{"formula": "NiTcO3", "sg": "R-3", "xc": "r2SCAN+U", "cell volume V (hexagonal axes, 30 atoms) [Å³]": 313.2}
{"formula": "CsBrF2", "sg": "Pnnm, #58", "xc": "DFT-LDA", "cell volume V [Å³]": 198.7, "number of formula units Z": 2, "volume per atom [Å³]": 24.83}
{"formula": "PdPt3V2", "sg": "Cmmm, #65", "xc": "GGA-PBEsol", "cell volume V [Å³]": 169.3, "number of atoms in the cell": 12}
{"formula": "SnBr2", "sg": "P-3m1", "xc": "rev-vdW-DF2", "cell volume V (Z = 1) [Å³]": 102.0, "volume per atom [Å³]": 34.01}
{"formula": "Ga2In", "sg": "I4/mmm, #139", "xc": "GGA-PBEsol", "cell volume V (6 atoms) [Å³]": 122.3}
{"formula": "Sc2LaN3", "sg": "P-3m1, #164", "xc": "GGA-PBE", "cell volume V (Z = 1) [Å³]": 82.11}
{"formula": "In4CuAu", "sg": "P4/mmm, #123", "xc": "GGA-PBEsol", "cell volume V (6 atoms) [Å³]": 131.4}
{"formula": "ZrTiO4", "sg": "C2/m", "xc": "GGA-PBEsol", "cell volume V [Å³]": 308.5, "number of atoms in the cell": 24}